Calculated properties

crystal, space group, case, lab value, theory, remark, result
MnGa2S4, I-4, -, "MnGa2S4 (α, C2/c): density 3.6 g/cm³ (X-ray density)", r2SCAN, -, shear modulus 24.4 GPa; Young's modulus of elasticity 61.9 GPa; Poisson's ratio ν 0.27; calculated density 3.50 g/cc; bulk modulus B 44.3 GPa; universal anisotropy 1.1
Ac₂CdAs₂P₂, #4, -, -, r2SCAN, -, shear modulus 35 GPa; Young's modulus of elasticity 88 GPa
ordered Hg₀.₂₅Cd₀.₇₅S, #215, -, -, r²SCAN+rVV10, -, elastic stiffness C11 73.4 GPa; elastic stiffness C12 57.3 GPa; elastic stiffness C44 23.5 GPa
IrAl₃, #194, -, -, r2SCAN, -, mean on-site interatomic force constant (IFC) for Ir 198 N/m; mean on-site interatomic force constant (IFC) for Al 149 N/m
(101̄0) Sc₃NiAl₃Si₂ surface, #189, film thickness 22.7 Å, -, PBEsol, -, density of states within about 0.2 eV of the Fermi energy 0.422 states/eV per atom
Mg2GeO4, Imma, interstitial O, -, r²SCAN with HSE06 band edges, -, (0/1+) charge transition level above the VBM 1.26 eV; (0/1+) charge transition level below the CBM 3.67 eV; (2-/0) charge transition level above the VBM 3.28 eV; (2-/0) charge transition level below the CBM 1.64 eV
Ge4Te9, Pca21, -, -, r²SCAN+rVV10 shifted to the HSE06 gap, -, calculated absorption onset relative to the band gap 0.23 eV; direct-transition absorption onset at α = 10 × 10⁴ cm⁻¹ 1.81 eV; α at 589 nm (direct transitions only) 20 per μm; η_max of an ideal 0.5 μm thick solar cell (direct transitions only) 27.0 %
Cs₂RbPuF₆, #225, -, -, r²SCAN+U, -, 5p-projected electron count per Cs site in the occupied bands 5.9; occupied Cs 5p band center relative to the valence band maximum -9.63 eV; 4p-projected electron count per Rb site in the occupied bands 6.0; occupied Rb 4p band center relative to the valence band maximum -10.73 eV; 6d-projected electron count per Pu site in the occupied bands 1.0; occupied Pu 6d band center relative to the valence band maximum -5.72 eV
clinopyroxene SrCoGe₂O₆, -, absolute temperature 600 K, -, r²SCAN+U, -, phononic part of the thermal conductivity 2.7 W/m-K; κL (isotopically pure) 2.7 W/m-K; phonon thermal conductivity for a grain size of 100 nm 2.2 W/m-K; lattice heat diffusivity 0.89 mm²/s; CV per unit volume 3.02 MJ/(m³ K); heat-capacity-weighted anharmonic linewidth-to-frequency ratio in percent 4.2
NaVO2(IO3)2·H2O, P21, -, -, HSE06, -, calculated lowest direct bandgap 4.50 eV; bandgap calculated with spin–orbit coupling (SOC) 4.40 eV; calculated lowest direct bandgap including spin-orbit interaction 4.48 eV
Sn3Ge3SeS3Te2, P1, P1 order with 50% unlike pairs, -, PET-OMAD-S (machine-learned potential), -, mean atomic volume 24.6 Å³ per atom
GaZr3N4, Pm-3m, -, -, r²SCAN+rVV10, -, mean atomic volume 11.8 Å³ per atom
ordered Mg₀.₅Cd₀.₅Ag, #225, -, -, r2SCAN, -, plasma frequency 8.72 eV; square root of the mean-square Fermi velocity 14.4 ×10⁵ m/s; ρλ 9.42 ×10⁻¹⁶ Ω m²
FeN₂Se₂, #12, -, -, r²SCAN+rVV10, -, logarithmic volume derivative of the magnetic moment 0.41; bulk modulus B 13.4 GPa
HfPd₆Cu, #123, -, -, r2SCAN, -, imaginary dielectric function ε2 (interband only) at 0.5 eV 47; imaginary dielectric function ε2 (interband only) at 0.75 eV 41; imaginary dielectric function ε2 (interband only) at 1 eV 44; imaginary dielectric function ε2 (interband only) at 1.25 eV 23; imaginary dielectric function ε2 (interband only) at 1.5 eV 17; imaginary dielectric function ε2 (interband only) at 2 eV 20
Y₂CuZnAs₂O₂, #115, absolute temperature 300 K, -, r2SCAN, -, third- to second-order force ratio F3/F2 in percent at classical thermal displacements 18; percent of heat-carrying phonon scattering due to four-phonon processes 10; coherences' conductivity κC as a percentage of total lattice thermal conductivity 3
MgSn5O6, P4mm, at 1.5 GPa, -, PET-MAD-S 1.6+D3(BJ) (machine-learned potential), doubtful: the cell isn't fully relaxed, mean atomic volume 16.7 Å³ per atom
CaCoNiSi₂, #74, -, -, PBEsol, -, density of states within about 0.4 eV of the Fermi energy 0.606 states/eV per atom; energy relative to the ordered I4̄m2 structure -9.952 meV atom⁻¹
Na₂TlNbBr₈, #2, -, -, r²SCAN+rVV10, -, hull distance 78 meV atom⁻¹; cohesive energy 3.13 eV/atom; calculated density 4.59 g/cc; formation energy per atom including spin-orbit coupling -1.181 eV/atom
W5Mo7, P2/m, -, -, r2SCAN, -, density of states within about 0.4 eV of the Fermi energy 0.528 states/eV per atom
LaAuGa₆, #123, -, -, r2SCAN, -, elastic stiffness C11 114 GPa; elastic stiffness C12 68.7 GPa; elastic stiffness C13 60.2 GPa; elastic stiffness C33 145 GPa; elastic stiffness C44 51.8 GPa; elastic stiffness C66 35.1 GPa
Ba2CuO4, I4/mmm, "(001) surface, 6.4 Å film", -, HSE06, -, calculated energy gap 0.00 eV
TiPd3In, C2/c, -, -, r2SCAN, -, density of states at the Fermi energy 0.54 per eV per atom
TbPdSb, #194, -, -, r2SCAN, -, "ħω_p (intraband, unscreened) 1.90 eV; smallest principal Drude plasma energy ħω_p 1.27 eV; position of the lowest plasmon resonance 14.87 eV; percentage of solar radiation absorbed by an opaque slab 51 %; fraction of daylight transmitted by a 10-nm-thick film 25 %; spectral extent of optical hyperbolicity 0.09 eV"
YRu₂CP, #15, "La-for-Y substitution, sublattice concentration 1/6", -, BEEF-vdW, -, density of states within about 0.4 eV of the Fermi energy 0.377 states/eV per atom
(112̄0) SrGeTeO₆ surface, #149, film thickness 5.1 Å, -, HSE12s, -, calculated energy gap 4.22 eV
hexagonal samarium oxide, #164, -, -, r2SCAN, 4f moments left out, net magnetization 0.00 μ_B/atom
Ag₂BiO₃, #7, -, -, PBEsol, -, formation enthalpy -0.57 eV/atom
LaNi₂Cu, #166, -, -, r2SCAN, -, elastic stiffness C11 174 GPa; elastic stiffness C12 96.0 GPa; elastic stiffness C13 81.5 GPa; elastic stiffness C33 166 GPa; elastic stiffness C44 23.0 GPa; elastic stiffness C14 2.5 GPa
CuO (cupric oxide), #131, -, -, rev-vdW-DF2, -, calculated energy gap 0.00 eV
K₂BeS₂, #72, -, -, r2SCAN, -, hull distance 0.0 meV atom⁻¹; cohesive energy 3.62 eV/atom; calculated density 2.14 g/cc
Mg2SnSiN4, I-42m, "-4.5% uniaxial strain along [100], other dimensions held", -, PBEsol, -, "lowest optical phonon frequency at Γ (imaginary shown as negative) 191.4 cm-1; relative permittivity εr (electronic contribution, averaged over directions) 5.275; mean long-wavelength refractive index 2.297"